{"formula": "BaSn2O3", "sg": "C2/c", "xc": "r2SCAN meta-GGA", "unit cell volume (Z = 4) [Å³]": 501.9}
{"formula": "ZrSiO4", "sg": "Cmmm", "xc": "MACE-MPA-0 (machine-learned potential)", "conventional cell volume [Å³]": 126.6, "number of formula units Z": 2}
{"formula": "Al5Ba6Mg19", "sg": "F-43m, no. 216", "xc": "r2SCAN meta-GGA", "volume of the unit cell (Z = 4) [Å³]": 3422}
{"formula": "AlAs", "xc": "PET-MAD-S 1.6 (machine-learned potential)", "unit cell volume (Z = 4) [Å³]": 183.4, "volume per atom [Å³]": 22.92}
{"formula": "Cr2MnS4", "sg": "C2/m, no. 12", "xc": "r2SCAN+rVV10", "unit cell volume (Z = 2) [Å³]": 240.1}
{"formula": "CdMgSSe", "sg": "P3m1, no. 156", "xc": "MACE-MPA-0 (machine-learned potential)", "volume of the unit cell [Å³]": 106.9, "number of formula units Z": 1}
{"formula": "Ga5N6Sc", "sg": "R3, no. 146", "xc": "GFN1-xTB (tight binding)", "volume of the conventional unit cell (hexagonal axes) [Å³]": 441.8, "number of atoms in the cell": 36}
{"formula": "RuPd2NiSi4", "sg": "Pm", "xc": "vdW-DF3-opt1", "unit-cell volume [Å³]": 109.9, "number of formula units Z": 1}
{"formula": "BC2Th4", "sg": "I4/mmm, no. 139", "xc": "r2SCAN meta-GGA", "cell volume [Å³]": 298.1, "number of formula units Z": 2}
{"formula": "alpha-F4PbSn", "sg": "P4/nmm, no. 129", "xc": "r2SCAN meta-GGA", "volume of the conventional unit cell (Z = 2) [Å³]": 195.1}
{"formula": "Cu2LaSi", "sg": "R-3m, no. 166", "xc": "MACE-MPA-0 (machine-learned potential)", "volume of the conventional unit cell (hexagonal axes) [Å³]": 229.2, "number of atoms in the cell": 12, "volume per atom [Å³]": 19.10}
{"formula": "Al4P3As", "sg": "Cm", "xc": "SevenNet-0 (machine-learned potential)", "unit-cell volume (16 atoms) [Å³]": 343.3}
{"formula": "AgGeY", "sg": "P-62m, no. 189", "xc": "GGA-PBEsol", "conventional cell volume [Å³]": 179.4, "number of formula units Z": 3}
{"formula": "Mo2S5SnTe", "sg": "P3m1, no. 156", "xc": "r2SCAN+D3(BJ)", "conventional cell volume [Å³]": 184.2, "number of formula units Z": 1}
{"formula": "AsPSnZn", "sg": "I212121, no. 24", "xc": "PET-OMAD-S (machine-learned potential)", "volume of the conventional unit cell (Z = 4) [Å³]": 377.7}
{"formula": "Cd2Y", "sg": "P4/nmm, no. 129", "xc": "r2SCAN meta-GGA", "unit cell volume [Å³]": 285.1, "number of atoms in the cell": 12}
{"formula": "TiO2", "sg": "P42/nmc", "xc": "GGA-PBEsol", "volume of the conventional unit cell [Å³]": 57.87, "number of atoms in the cell": 6}
{"formula": "Cs2H6LiRu", "sg": "P-3m1, no. 164", "xc": "r2SCAN meta-GGA", "conventional cell volume (Z = 1) [Å³]": 172.1}
{"formula": "CoSi2Ta2", "sg": "Immm, no. 71", "xc": "r2SCAN meta-GGA", "conventional cell volume (10 atoms) [Å³]": 138.2}
{"formula": "Si3TaV4", "sg": "I4/mcm, no. 140", "xc": "PET-OMAD-S (machine-learned potential)", "conventional cell volume (Z = 4) [Å³]": 430.3, "volume per atom [Å³]": 13.45}
{"formula": "Rh2PtNiAl4", "sg": "R-3m", "xc": "HSE06 hybrid DFT", "volume of the conventional unit cell (hexagonal axes) [Å³]": 315.1, "number of formula units Z": 3}
{"formula": "PdPt2Sn4", "sg": "Cm, no. 8", "xc": "r2SCAN meta-GGA", "volume of the conventional unit cell [Å³]": 290.2, "number of atoms in the cell": 14}
{"formula": "Si4TaTi3", "sg": "Pmmm, no. 47", "xc": "GGA-PBEsol", "volume of the conventional unit cell [Å³]": 115.9, "number of formula units Z": 1}
{"formula": "half-Heusler MnPtSb", "xc": "r2SCAN meta-GGA", "unit cell volume (Z = 4) [Å³]": 239.5, "volume per atom [Å³]": 19.96}
{"formula": "AlCo5", "sg": "P-62m, no. 189", "xc": "EAM (force field)", "cell volume V (6 atoms) [Å³]": 64.75}
{"formula": "Al3GaPNAs2", "sg": "Amm2", "xc": "PET-OMAD-S (machine-learned potential)", "unit cell volume [Å³]": 301.9, "number of atoms in the cell": 16}
{"formula": "AlBAs2", "sg": "R3m", "xc": "PET-OMat-S (machine-learned potential)", "conventional cell volume (hexagonal axes, 12 atoms) [Å³]": 224.8}
{"formula": "Co5Pd", "sg": "P-3m1", "xc": "MEAM (force field)", "cell volume V [Å³]": 70.86, "number of formula units Z": 1}
{"formula": "Ruddlesden-Popper O4Sr2Ti", "sg": "I4/mmm, no. 139", "xc": "PET-OMAD-S (machine-learned potential)", "unit cell volume (14 atoms) [Å³]": 187.1, "volume per atom [Å³]": 13.37}
{"formula": "GeHfO4", "sg": "P-4m2, no. 115", "xc": "GGA-PBE", "volume of the conventional unit cell [Å³]": 65.24, "number of formula units Z": 1, "volume per atom [Å³]": 10.87}
{"formula": "AsISe", "sg": "P21/c, no. 14", "xc": "GGA-PBE", "unit-cell volume [Å³]": 417.8, "number of atoms in the cell": 12, "volume per atom [Å³]": 34.82}
{"formula": "Mg3O2Se", "sg": "P-3m1, no. 164", "xc": "SevenNet-l3i5 (machine-learned potential)", "volume of the unit cell (6 atoms) [Å³]": 80.19}